Calculated properties

Formula, Space group, Method, Unit cell volume [Å³], Number of formula units Z
Be4ZnTe5, "I-4, tetragonal", r²SCAN+rVV10, 468.6, 2